| Crystal | Space group | Functional | Result |
|---|---|---|---|
| CeRe2Si | Cmcm | DFT-PBE | cell volume V 282.9 Å³; number of formula units Z 4 |
| Sr4Ir4AlGaSi2 | I4mm | r2SCAN-L | volume of the unit cell 562.0 Å³; number of formula units Z 2 |
| Ti7Nb8FeC16 | P-1 | DFT-r2SCAN | cell volume (Z = 1) 342.1 Å³ |
| SrCaV2O7 | C2 | DFT-HSE06 | cell volume V (Z = 2) 342.3 Å³ |
| FeSeO4 | Cmcm | r2SCAN+U | cell volume 303.1 Å³; number of formula units Z 4 |
| In4PAs3 | R3m | DFT-PBEsol | volume of the conventional unit cell (hexagonal axes) 660.6 Å³; number of atoms in the cell 24 |
| AlBSb2 | P-6m2 | r2SCAN+rVV10 | conventional cell volume 119.4 Å³; number of formula units Z 1 |
| W2MoSe6 | P3m1 | r2SCAN+rVV10 | unit cell volume 191.6 Å³; number of formula units Z 1 |